Simulation summary

Sn on C's site next to Sn on C's site in C (Fd-3m) was studied in HSE06 (remark: Sn_C–Sn_C(+2) may not be converged), where its binding energy (positive if they attract) (Sn_C(0) + Sn_C(0) + 2 h⁺ → Sn_C–Sn_C(+2)) equals -1.38 eV.

Within HSE06, F on the O site next to Sn on the In site in monoclinic InGaZnO4 (P2/m, #10) (ordered mixed crystal) is found to have a binding energy (positive if they attract) (F_O(+1) + Sn_In(+1) → F_O–Sn_In(+2)) of -0.55 eV.